* monoclinic SrBaAs6 (Cm): r2SCAN+rVV10 sunlight absorbed by an opaque piece 63 %, daylight through a 10 nm film 35 %, width of hyperbolic range 0.00 eV, mean interband ε2 from 800 to 2500 nm 3.9
* rhombohedral Ca2NaKBr6 (R3): DD-PBE0+SOC computed smallest direct gap 7.143 eV
* monoclinic MnN4H8Cl2 (bis(hydrazine)manganese(II) chloride) (C2/m): r2SCAN+rVV10 field gradient Vzz (Mn) 4.53 ×10²¹ V/m², field gradient's asymmetry (Mn) 0.16, quadrupole coupling size (Mn) 36.1 MHz, highest NQR line (Mn) 10.8 MHz, field gradient Vzz (N) -9.50 ×10²¹ V/m², field gradient's asymmetry (N) 0.90
* trigonal Be8Re3Ta (P3m1): r²SCAN absorption of a small sphere in water (400 to 700 nm) 11 μm²/μm³, absorption of a small sphere in water (700 to 1350 nm) 4.8 μm²/μm³
* tetragonal MnRhCaSi2 (I-4m2): r²SCAN density of states within about 0.2 eV of the Fermi level 0.359 states/eV per atom, spin polarisation near the Fermi level 17.32 %, largest spin moment on one atom 3.130 μB
* orthorhombic Pd3SrGe2 (Imma): r²SCAN electrons per atom (filled shells, Pd 4d) 9.4, band centre from the Fermi level (filled shells, Pd 4d) -3.63 eV, electrons per atom (filled shells, Ge 4s) 1.4, band centre from the Fermi level (filled shells, Ge 4s) -9.45 eV, electrons per atom (filled shells, Ge 4p) 3.0, band centre from the Fermi level (filled shells, Ge 4p) -3.85 eV
* Rb3PaSe8 (I-42m): r2SCAN+rVV10 mean Bader basin volume (Rb) 28.8 Å³, mean Bader basin volume (Pa) 19.3 Å³, mean Bader basin volume (Se) 36.0 Å³
* orthorhombic GaCaAs (Pnma): r²SCAN states at the Fermi level per eV per atom of its element (Ca 3d) 0.046, states at the Fermi level per eV per atom of its element (Ga 4s) 0.024, states at the Fermi level per eV per atom of its element (Ga 4p) 0.086, states at the Fermi level per eV per atom of its element (As 4s) 0.013, states at the Fermi level per eV per atom of its element (As 4p) 0.042
* hexagonal In6Sr3Ba2 (P-6m2): r²SCAN bulk modulus 30 GPa
* P-4m2 InGaSb2(001) [zincblende (100)] on Pnma YCuS2(100): r2SCAN+rVV10 with HSE06 band edges valence offset (film less substrate) 1.83 eV, conduction offset (film less substrate) -0.710 eV
* monoclinic Zn2Au4Pu3 (C2/m): r²SCAN electrons per atom (filled shells, Pu 6d) 2.6, band centre from the Fermi level (filled shells, Pu 6d) -2.97 eV, electrons per atom (filled shells, Pu 5f) 5.5, band centre from the Fermi level (filled shells, Pu 5f) -1.06 eV, electrons per atom (filled shells, Au 5d) 9.6, band centre from the Fermi level (filled shells, Au 5d) -4.97 eV
* Sc3SeS2 (Immm), (100) surface, 3.7 Å film: r2SCAN+SOC (remark: doubtful: it includes the strain energy of another functional's geometry) surface energy 0.99 J/m2